Calculated properties

With DFT-r2SCAN, we obtain for Ni4IrCu4 (space group I4/mmm) a total magnetic moment per atom of 0.27 μB/atom. Calculations on orthorhombic Ni2 Sr3 (space group Cmmm) with DFT-r2SCAN yield a total magnetic moment per atom of 0.06 μB/atom. Calculations on triclinic Br6 In2 Pu1 Rb1 (space group P1) with r2SCAN+rVV10 yield a total magnetic moment per atom of 0.00 μB/atom. With r2SCAN+rVV10, we obtain for orthorhombic Ge1 Se4 Si1 (space group Pmna) a total magnetic moment per atom of 0.00 μB/atom. With DFT-r2SCAN, we obtain for monoclinic Mo2 N4 Ni3 (space group C2/m) a total magnetic moment per atom of 0.00 μB/atom. With DFT-r2SCAN, we obtain for tetragonal Al1 Mo1 Pd6 (space group P4/mmm) a total magnetic moment per atom of 0.00 μB/atom. Calculations on TlCuMnTeSe2 (space group P21/m) with DFT-r2SCAN yield a total magnetic moment per atom of 0.53 μB/atom. Calculations on orthorhombic Ag1 La6 Si2 (space group Immm) with DFT-r2SCAN yield a total magnetic moment per atom of 0.05 μB/atom. Calculations on TlMnF3 (space group Pm-3m) (+2% uniaxial strain along [001]) with LDA+U yield a total magnetic moment per atom of 0.00 μB/atom. With DFT-r2SCAN, we obtain for PdIrTeO6 (space group P-31c) a total magnetic moment per atom of 0.11 μB/atom. Calculations on cubic Cr1 Mn2 V1 (space group Fm-3m) with DFT-r2SCAN yield a total magnetic moment per atom of 0.25 μB/atom. Calculations on triclinic CuH8C10O4F6 (space group P-1) with r2SCAN+rVV10 yield a total magnetic moment per atom of 0.03 μB/atom.